Calculations on InCr5S8 (C2/m) with r2SCAN meta-GGA yield a conduction-band effective mass of 1.80 m_e. With r2SCAN meta-GGA, we obtain for YPd2Al (P6_3/mmc) (+3.38% shear strain between [11-20] and [1-100]) a frequency of the lowest Γ-point optical mode (negative values denote imaginary frequencies) of 74.05 cm^-1. Calculations on a film of tetragonal Y2BiO2(001) on cubic PbSe(100) with r²SCAN+rVV10 (remark: this method failed a lab check: work of separation) yield an interface separation energy of 1.76 J/m2. With r²SCAN and HSE06, we obtain for AgMg2WO6 (P1) (remark: signs depend on the cell's orientation) a piezoelectric modulus e21 of 0.06 C/m², a piezoelectric modulus e22 of 0.55 C/m², a piezoelectric modulus e23 of 0.40 C/m², a piezoelectric modulus e24 of 0.47 C/m², a piezoelectric modulus e25 of 0.24 C/m² and a piezoelectric modulus e26 of 0.21 C/m². Calculations on ScMg2Pd (Cmcm) with r2SCAN meta-GGA (remark: metallic, and in good metals electrons carry most of the heat) yield a bulk-to-shear modulus ratio of 2.89, a speed of longitudinal sound waves of 4.95 km s⁻¹, a transverse sound velocity of 2.41 km s⁻¹, an average sound velocity of 2.71 km s⁻¹, a θ_Debye of 296 K and a lower limit of lattice thermal conductivity of 0.73 W/(m K). With r²SCAN with spin-orbit coupling, we obtain for MgPdTe (F-43m) an E_inv (r2SCAN, negative for inverted bands) of -1.38 eV. With HSE06 hybrid DFT, we obtain for Li on Sr's site in SrAg2SiS4 (I222) a charge-state transition level (-/0) referenced to the VBM of 0.04 eV and a charge-state transition level (-/0) under the CBM of 1.67 eV. Calculations on melt-quenched amorphous (TiO2)0.788(Al2O3)0.212 with r²SCAN+rVV10 (remark: a learned potential made the glass) yield an isochoric specific heat capacity from harmonic phonons at 100 K of 0.231 J/g·K, an isochoric specific heat capacity from harmonic phonons at 150 K of 0.390 J/g·K, an isochoric specific heat capacity from harmonic phonons at 200 K of 0.523 J/g·K, an isochoric specific heat capacity from harmonic phonons at 250 K of 0.626 J/g·K, an isochoric specific heat capacity from harmonic phonons at room temperature of 0.705 J/g·K and an isochoric specific heat capacity from harmonic phonons at 400 K of 0.809 J/g·K. Calculations on a-Fe49Co27Al10B14 (at.%) with r2SCAN meta-GGA (remark: a learned potential made the glass; some cells are partly ordered; this method failed its lab check) yield a phononic thermal conductivity kph at room temperature of 0.94 W/(m K). Calculations on Sr8MnFe7O24 (Pm-3m) with r²SCAN+U yield an atomic volume of 11.4 Å3/atom. With HSE06 hybrid DFT, we obtain for uranyl(VI) iodate (P2_1/c) a calculated energy gap of 4.21 eV. Calculations on cesium dititanate (C2/m) with r2SCAN meta-GGA yield an effective mass of electrons along the crystallographic b axis of 1.9 m_e and an electron effective mass along the a axis of 5.5 m_e. Calculations on Ti3Os (Immm) with r2SCAN meta-GGA yield a frequency of the lowest Γ-point optical mode (negative values denote imaginary frequencies) of 152.8 cm^-1. With r²SCAN and r²SCAN+rVV10, we obtain for AgAlTeS (Cc) an ε∞ of 6.55, a vibrational part of the static dielectric constant of 2.29, a refractive index of 2.56, a Δn of 0.093, a reflectance in the transparent region below the gap of 0.192 and an electronic polarizability of 15.6 Å³ per formula unit. Calculations on the point defect S_O in silver(I) metaphosphate (P2_1/c) (site 4e at 0.12 0.49 0.67, in the growth that favours it most) with r²SCAN with HSE06 band edges yield an E_f(q = 0, EF = E_VBM) of 0.45 eV. Calculations on amorphous Si53B28N12O7 at 2.151 g/cm³ with r²SCAN+rVV10 (remark: a learned potential made the glass) yield an E of 112.413 GPa, a CN_avg of 3.780, a mean bond length ⟨d⟩ of 2.032 Å, a ΔEf of -0.214 eV atom⁻¹ and a scalar pressure of -3.566 GPa. Calculations on CuMnIn2Te4 (I-42m) with r²SCAN+rVV10 yield a compression modulus of 39 GPa. Calculations on O'3-NaNiO2 (C2/m) (temperature: 300) with Boltzmann equation in the hybrid HSE06 (remark: without scattering by spins) yield a mean phonon thermal conductivity at room temperature from Boltzmann transport with the HSE06 hybrid functional of 17.52 W/(m K), a min. principal κL (300 K, BTE, HSE06) of 7.72 W/(m K) and a HSE06 Boltzmann-transport lattice thermal conductivity anisotropy (highest/lowest direction) at room temperature of 4.25. With r²SCAN+rVV10, we obtain for CNSF5 (Pnma) a formation energy from the elements of -1.12 eV atom⁻¹. With r²SCAN+rVV10, we obtain for Ba2ZnAs2 (Ibam) an rms vibrational amplitude of barium along a single axis at T = 0 K of 0.041 Å, an rms vibrational amplitude of zinc along a single axis at T = 0 K of 0.047 Å and an rms vibrational amplitude of arsenic along a single axis at T = 0 K of 0.045 Å. Calculations on Zn2Pt3O8 (C2/m) with r2SCAN meta-GGA yield an ε∞ of 6.37, a vibrational part of the static dielectric constant of 4.76, a refractive index of 2.52, a Δn of 0.532, a reflectance in the transparent region below the gap of 0.187 and an electronic polarizability of 23.0 Å³ per formula unit. Calculations on IrAsS (Pca21) (at 600 K) with r2SCAN meta-GGA yield a 50% thermal conductivity accumulation frequency of 81 cm^-1 and a 90% thermal conductivity accumulation frequency of 129 cm^-1. With r²SCAN+rVV10, we obtain for Y2AgAuSe4 (P-6m2) (remark: has imaginary modes; without LO-TO splitting) a highest phonon wavenumber at q = 0 (without LO–TO splitting) of 267 cm^-1. With r²SCAN+rVV10, we obtain for Rb5CuAs2 (P6_3/mmc) a Vzz(Cu) of -8.86 ×10²¹ V/m², a (Vxx − Vyy)/Vzz at the Cu site of 0.00, an absolute value of the nuclear quadrupole coupling constant of copper of 47.1 MHz, a highest Cu NQR frequency of 23.6 MHz, a Vzz(As) of 0.42 ×10²¹ V/m² and a (Vxx − Vyy)/Vzz at the As site of 0.00. Calculations on the Hf_Al–Mg_Al pair in θ-aluminium oxide with HSE06 hybrid DFT yield a binding energy Eb for (Hf_Al-Mg_Al)^{+} formed from Hf_Al^{+} + Mg_Al^{0} (isolated defects minus complex) of 0.25 eV, a binding energy Eb for (Hf_Al-Mg_Al)^{0} formed from Hf_Al^{+} + Mg_Al^{-} (isolated defects minus complex) of 0.68 eV, a binding energy Eb for (Hf_Al-Mg_Al)^{-} formed from Hf_Al^{0} + Mg_Al^{-} (isolated defects minus complex) of 0.18 eV and a binding energy Eb for (Hf_Al-Mg_Al)^{2-} formed from Hf_Al^{-} + Mg_Al^{-} (isolated defects minus complex) of -0.17 eV. With r²SCAN with HSE06's shift, we obtain for amorphous Al74Zr14Hf12 oxynitride with 50% N (remark: a learned potential made the glass) a calculated optical band gap Eg from the Tauc plot of 3.920 eV and a real part of the refractive index at 633 nm of 2.079. Calculations on SrTi2As2O (P4/mmm) with r2SCAN meta-GGA yield a Sr 4d partial density of states at the Fermi level per eV per Sr atom of 0.064, a Ti 3d partial density of states at the Fermi level per eV per Ti atom of 0.48, an As 4s partial density of states at the Fermi level per eV per As atom of 0.009, an As 4p partial density of states at the Fermi level per eV per As atom of 0.17 and an O 2p partial density of states at the Fermi level per eV per O atom of 0.024. Calculations on TiPd2Au2 (C2/m) with r2SCAN meta-GGA yield a C11 of 248 GPa, a C12 of 164 GPa, a C13 of 124 GPa, a C22 of 230 GPa, a C23 of 155 GPa and a C33 of 232 GPa. Calculations on NaAB (Pbca) with r²SCAN+rVV10 yield an effective hole mass parallel to a of 2.3 m_e, a mh* along c of 8.2 m_e and a hole effective mass along the b axis of 26 m_e. With r2SCAN meta-GGA, we obtain for the (210) surface plane of Ti3TaN4 (Pm-3m) (top layer half a layer of Ti2N2, then TiTaN2) a work function φ of 3.03 eV. With r2SCAN meta-GGA, we obtain for La3Pd2Pt2Ge4 (Immm) a shortest Pt–Ge distance of 2.48 Å, a shortest Pd–Ge distance of 2.51 Å, a shortest La–Ge distance of 3.23 Å and a shortest La–Pt distance of 3.25 Å. Calculations on melt-quenched amorphous Si39Te11Se50 (at.%) with r²SCAN+rVV10 (remark: a learned potential made the glass) yield a mass density ρm of 3.429 g/cm3, an E of 18.817 GPa, a CN_avg of 2.780, a mean bond length ⟨d⟩ of 2.339 Å and a ΔEf of -0.278 eV atom⁻¹.